Calculated properties

Compound	Symmetry	System	Functional	Remark	Result	observed
CsCl-type YAu	-	-	DFT-PBEsol	-	mean coefficient of linear thermal expansion at room temperature 13.65 10⁻⁶/K; Grüneisen parameter at room temperature 2.125; Cp (300 K) 51.14 J/(mol K); S_298.15 101.42 J/(mol K)	-
SeO₂	P4₂/mbc	-	r2SCAN+rVV10	-	constant-volume heat capacity (Cv, 50 K) 12.3 J/(mol K); constant-volume heat capacity (Cv, 100 K) 27.6 J/(mol K); constant-volume heat capacity (Cv, 200 K) 46.2 J/(mol K); constant-volume heat capacity (Cv, 298 K) 56.4 J/(mol K); constant-volume heat capacity (Cv, 600 K) 68.4 J/(mol K); constant-volume heat capacity (Cv, 1000 K) 72.3 J/(mol K)	heat capacity = 58.23 J/(mol K) (298.15 K, low-temperature calorimetry)
LaAlGe	I4₁md	-	DFT-r2SCAN	-	constant-volume heat capacity (Cv, 50 K) 23.4 J/(mol K); constant-volume heat capacity (Cv, 100 K) 47.4 J/(mol K); constant-volume heat capacity (Cv, 200 K) 64.5 J/(mol K); constant-volume heat capacity (Cv, 298 K) 69.6 J/(mol K); constant-volume heat capacity (Cv, 600 K) 73.5 J/(mol K); constant-volume heat capacity (Cv, 1000 K) 74.4 J/(mol K)	-
Y₄PTe₂S	P2/m	-	r2SCAN+rVV10	-	hull distance 17 meV/atom; atomization energy per atom 5.52 eV atom⁻¹; density of states at the Fermi energy 0.36 per eV per atom; γ_bare 6.80 mJ/(mol K²); theoretical density 5.55 g/cc; formation energy with SOC -1.888 eV atom⁻¹	-
Ta₂VSnSe₈	P3m1	-3% strain applied along the [112̄0] axis	PBEsol+DMFT	-	γ 25.14 mJ/(mol K²)	-
Zr₂Rh₃Si	R3̄m	-	PBEsol+DMFT	-	γ 8.850 mJ/(mol K²)	-
BaCaGe	P4/nmm	-	DFT-r2SCAN	-	constant-volume heat capacity (Cv, 50 K) 36.0 J/(mol K); constant-volume heat capacity (Cv, 100 K) 58.5 J/(mol K); constant-volume heat capacity (Cv, 200 K) 69.9 J/(mol K); constant-volume heat capacity (Cv, 298 K) 72.6 J/(mol K); constant-volume heat capacity (Cv, 600 K) 74.1 J/(mol K); constant-volume heat capacity (Cv, 1000 K) 74.7 J/(mol K)	-
glassy Al₂₉W₇₁	-	-	DFT-r2SCAN	a learned potential made the glass; some cells are partly ordered	DOS at EF 0.53 per eV per atom; Sommerfeld parameter γ without mass enhancement 1.6 ×10⁻⁴ k_B/K per atom	-
Sr₂SmNbO₆	P2₁/c	-	DFT-r2SCAN	-	constant-volume heat capacity (Cv, 50 K) 44 J/(mol K); constant-volume heat capacity (Cv, 100 K) 104 J/(mol K); constant-volume heat capacity (Cv, 200 K) 174 J/(mol K); constant-volume heat capacity (Cv, 298 K) 206 J/(mol K); constant-volume heat capacity (Cv, 600 K) 236 J/(mol K); constant-volume heat capacity (Cv, 1000 K) 245 J/(mol K)	-
TiTaAl₆	P4/mmm	-	PBEsol+DMFT at 600 K with a fixed double counting	-	percentage of magnetic-ion-derived states at the poorer edge of the DMFT gap Eg, reported as 0 if Eg is zero or set by a wide band 0.00 %; electronic heat capacity coefficient by DMFT 5.28 mJ/(mol K²)	-
WB₆	R3̄c	-	PET-MAD, harmonic, on a structure that the potential relaxed and DFT didn't	-	edge ratio ν_high/ν_low of the lowest-lying vibrational band gap predicted by an ML potential (1 for a gapless spectrum) 1.02; zero-point vibrational energy (ZPVE) from a machine-learning interatomic potential 106.9 meV/atom; vibrational entropy at 298 K from a machine-learning potential 76.3 J/(mol K)	-
Nb₃Mo₂Au	P4/mmm	-	DFT-r2SCAN	-	hull distance 66 meV/atom; atomization energy per atom 5.76 eV atom⁻¹; density of states at the Fermi energy 0.93 per eV per atom; γ_bare 13.08 mJ/(mol K²); theoretical density 10.79 g/cc; formation energy with SOC -0.105 eV atom⁻¹	-
LuTaP2	P63/mmc	-	r2SCAN, harmonic	-	ω_upper/ω_lower of the lowest phonon gap (r2SCAN, 1 for no gap) 2.04; ZPVE (r²SCAN) 42.1 meV/atom; lattice vibrational entropy (r2SCAN, T = 298 K) 116.0 J/(mol K)	-
Hf₂PtZn	Amm2	-	DFT-r2SCAN	-	hull distance 50 meV/atom; atomization energy per atom 5.65 eV atom⁻¹; density of states at the Fermi energy 0.71 per eV per atom; γ_bare 6.68 mJ/(mol K²); theoretical density 13.94 g/cc; formation energy with SOC -0.688 eV atom⁻¹	-
Sr₂Au₂SbP	P6̄m2	-	r2SCAN+rVV10	-	hull distance 48 meV/atom; atomization energy per atom 3.95 eV atom⁻¹; density of states at the Fermi energy 0.07 per eV per atom; γ_bare 0.96 mJ/(mol K²); theoretical density 7.88 g/cc; formation energy with SOC -0.981 eV atom⁻¹	-
HfCo₂Ag	P4/mmm	fixed HfCo₂Cu cell	PBEsol+DMFT	-	γ 25.824 mJ/(mol K²)	-